Simulation summary

Compound & Space group & System & Method & Result \\
\hline
ordered Sn$_{0.125}$Si$_{0.875}$ & I$\bar{4}$2m & Sb$_{\mathrm{Sn}}$, substituted fraction x = 1/4 & SevenNet-l3i5 (machine-learned potential) & substitutional energy 0.32 eV \\
K$_{6}$HfF$_{12}$ & R$\bar{3}$ & - & r2SCAN & Fermi-level density of states g(E$_{F}$) in the presence of SOC 0.69 per eV per atom; E$_{coh}$ (SOC) 4.10 eV per atom \\
Y$_{6}$BiO$_{12}$ & R$\bar{3}$ & - & r2SCAN & lattice constant a 9.911 Å; unit-cell parameter c 9.341 Å; ρ 5.858 g/cm³; average nearest-neighbor distance ⟨d$_{NN}$⟩ 2.176 Å; d$_{min}$(O–first shell) 2.105 Å; maximum first-shell O–neighbour separation r$_{max}$ 2.345 Å \\
LaAg$_{8}$Te$_{6}$ & R$\bar{3}$ & Sb$_{\mathrm{Ag}}$ (7-fold site), substituted fraction x = 1/16 & PBEsol & density of states N(E) averaged over approximately E$_{F}$ ± 0.4 eV 0.107 states/eV per atom \\
Bi2O3 & P-421c & - & r2SCAN & electric field gradient V$_{zz}$ at Bi -56.0 ×10²¹ V/m²; Bi quadrupolar asymmetry parameter η$_{Q}$ 0.16; Bi quadrupolar coupling constant C$_{Q}$ (absolute value) 571 MHz; highest nuclear quadrupole resonance frequency of bismuth 95.1 MHz \\
1T-HfSe$_{2}$ & - & [0001] axis strained uniaxially by -1.5% & MACE-MPA-0+D3(BJ) (machine-learned potential) & strain energy 0.763 meV atom⁻¹; longitudinal stress in uniaxial tension (+) or compression (−) -0.766 GPa \\
C$_{16}$H$_{14}$Cl$_{2}$Mo$_{2}$N$_{6}$O$_{5}$ & P$\bar{1}$ & - & r²SCAN+rVV10 & E above hull 232 meV atom⁻¹; atomization energy per atom 5.12 eV per atom; ρ 2.01 g/cm³ \\
Ti$_{4}$MoRe$_{5}$ & P4/mmm & (103) face & r2SCAN & E$_{vac}$ − E$_{F}$ 4.20 eV \\